DFT results

Q: What does r²SCAN give for SnPd2Si in No. 26?
A: The unit cell volume is 138.6 Å³ and the number of formula units Z is 2.

Q: What does PET-OMat-S (machine-learned potential) give for galena (PbS)?
A: The unit cell volume is 216.4 Å³ and the number of atoms in the cell is 8.

Task: estimate the r²SCAN result for YGd7O12 in No. 24.
Answer: unit cell volume 1252 Å³ and number of atoms in the cell 80

Q: What does r²SCAN give for ThCr2Si2-type Co2LaSi2?
A: The unit cell volume (10 atoms) is 162.1 Å³ and the volume per atom is 16.21 Å³.

Task: estimate the r²SCAN result for SnAgPd14 in No. 123.
Answer: unit cell volume (Z = 1) 244.8 Å³ and volume per atom 15.30 Å³

Task: estimate the r²SCAN result for AuPdTi4 in No. 123.
Answer: unit cell volume 98.88 Å³ and number of formula units Z 1

Task: estimate the GGA-PBEsol result for Ga2InBPN3 in No. 8.
Answer: unit cell volume 200.2 Å³ and number of atoms in the cell 16

Task: estimate the SevenNet-0 (machine-learned potential) result for KPbAs in P42/mmc.
Answer: unit cell volume (Z = 2) 211.7 Å³